First-principles data

At the DFT (PBEsol) level, A15 Ti3Ir in Pm-3n (+1% uniaxial strain along [001]) shows a density of states within about 0.2 eV of the Fermi energy of 1.341 states/eV per atom, a strain energy Es of 0.234 meV per atom and a uniaxial tensile stress (negative in compression) of 0.586 GPa.
At the r2SCAN meta-GGA level, Zr5Y in P-62m, #189 shows an ε2 at 3 eV excluding the intraband (Drude) term of 15 and an ε2 at 5 eV excluding the intraband (Drude) term of 6.8.
At the r²SCAN+rVV10 level, La2CaP in R-3m, #166 shows a Bader partial charge averaged over Ca sites of 0.00 e, a Bader partial charge averaged over La sites of 0.99 e and a Bader partial charge averaged over P sites of -1.86 e.
According to r2SCAN meta-GGA, Zn3PdY3 in Imm2, #44 has a log-log slope of magnetic moment versus volume of -1.16 and a B of 68.0 GPa.